Simulation summary

PtSeS on PtSe2
functional: r²SCAN+rVV10 with HSE06 band edges
conduction band discontinuity ΔE_c (positive if higher in the top layer): -0.366 eV

2D heterostructure CdCl2/W0.5Mo0.5Te2
functional: r²SCAN+rVV10 with HSE06 band edges
conduction band discontinuity ΔE_c (positive if higher in the top layer): 0.0756 eV

2D heterostructure ZnPS3/In2Se3-up
functional: r²SCAN+rVV10 with HSE06 band edges
conduction band discontinuity ΔE_c (positive if higher in the top layer): 2.03 eV

2D heterostructure CdCl2/WSSe
functional: r²SCAN+rVV10 with HSE06 band edges
conduction band discontinuity ΔE_c (positive if higher in the top layer): -0.233 eV

2D heterostructure PtSeTe/In2Se3-oct
functional: r²SCAN+rVV10 with HSE06 band edges
remark: unreliable, as it has next to no gap
conduction band discontinuity ΔE_c (positive if higher in the top layer): 1.311 eV

PtSSe on Mo0.25W0.75Te2
functional: r²SCAN+rVV10 with HSE06 band edges
conduction band discontinuity ΔE_c (positive if higher in the top layer): -0.262 eV

2D heterostructure MoSe2/WSeTe
functional: r²SCAN+rVV10 with HSE06 band edges
conduction band discontinuity ΔE_c (positive if higher in the top layer): -0.571 eV

PtTe2 on MoTeSe
functional: r²SCAN+rVV10 with HSE06 band edges
conduction band discontinuity ΔE_c (positive if higher in the top layer): 0.175 eV

2D heterostructure In2Se3-oct/phosphorene
functional: r²SCAN+rVV10 with HSE06 band edges
remark: unreliable, as it has next to no gap
conduction band discontinuity ΔE_c (positive if higher in the top layer): -1.219 eV

2D heterostructure WSTe/WSSe
functional: r²SCAN+rVV10 with HSE06 band edges
conduction band discontinuity ΔE_c (positive if higher in the top layer): 0.322 eV

2D heterostructure WSeS/ZrSSe
functional: r²SCAN+rVV10 with HSE06 band edges
conduction band discontinuity ΔE_c (positive if higher in the top layer): 0.925 eV

Mo0.5W0.5Se2 on HfS2
functional: r²SCAN+rVV10 with HSE06 band edges
conduction band discontinuity ΔE_c (positive if higher in the top layer): 1.17 eV